First-principles data

Calculations on fluorite-type PtIn$_2$(111) deposited on rhombohedral InSe(0001) with r²SCAN+rVV10 yield a shortest interatomic distance across the interface of 3.02 Å and an interfacial dipole of -0.15 eV.
Calculations on a randomly mixed alloy of CuGaSe$_{0.5}$Te$_{1.5}$ (I$\bar{4}$2d) with HSE06 yield a calculated energy gap of 1.2 eV.
Calculations on Ga$_3$Al (Cmmm) with r²SCAN yield a volume-specific absorption cross-section σ$_{abs}$/V of a small sphere in H₂O (400–700 nm) of 1.5 μm²/μm³ and a volume-specific absorption cross-section σ$_{abs}$/V of a small sphere in H₂O (700–1350 nm) of 0.40 μm²/μm³.
Calculations on NiPtIn$_4$ (P4/mmm) with r²SCAN yield an average QTAIM atomic volume of Ni of 16.6 Å³, an average QTAIM atomic volume of Pt of 25.3 Å³ and an average QTAIM atomic volume of In of 20.6 Å³.
Calculations on electrons in AlVO4 (C2/m) with r²SCAN + SOC yield a thermoelectric power (TEP) at 600 K with doping of 1e+18 per cubic centimetre of -875 μV/K, a thermoelectric power (TEP) at 600 K with doping of 1e+19 per cubic centimetre of -677 μV/K, a thermoelectric power (TEP) at 600 K with doping of 1e+20 per cubic centimetre of -478 μV/K and a thermoelectric power (TEP) at 600 K with doping of 1e+21 per cubic centimetre of -280 μV/K.
With r²SCAN shifted to the HSE06 gap, we obtain for CaSnO2S (P4mm) an ordinary index n$_o$ at 589 nm (E ⊥ c) of 2.10 and a refractive index along the c axis at 589 nm of 2.34.
Calculations on La$_2$Rh$_3$PtSi$_4$ (P$\bar{4}$m2) with r²SCAN yield a R(450 nm) of 41 %, a R(550 nm) of 43 %, a R(633 nm) of 50 % and a R(650 nm) of 51 %.
With HSE06, we obtain for the (11$\bar{2}$0) surface of cadmium sulphide (CdS) (R3m) (top layer CdS, then CdS, from the bulk band edges) a CBM depth below vacuum of 4.5 eV. When CdS (P63mc) is measured, the surface electron affinity is 4.5 eV.